With r²SCAN+U+rVV10, we obtain for Cs2NiAuBr6 in I4/mmm an energy separation to the next valence band of the same spin of 0.62 eV. With r²SCAN+rVV10, we obtain for Cd5Ga2Se8 in I-4m2 a heat of formation of -0.7 eV atom⁻¹. With r²SCAN, we obtain for NiAlSi in P42/mmc a total magnetic moment per atom of 0.0 Bohr magnetons per atom. With r²SCAN+U and HSE06, we obtain for Bi2InCrO6 in P21/c a high-frequency dielectric constant of 5.92, an ionic dielectric constant of 70.1, a refraction index of 2.43, an optical anisotropy Δn of 0.044, a reflectivity below the band gap of 0.174 and an α_e of 18.8 Å³ per formula unit.